Computed values

compound, symmetry, theory, highest infrared-active longitudinal optical mode frequency [cm⁻¹]
double perovskite MnNiBi2O6, "P21/c, No. 14", r2SCAN+U and HSE06, 628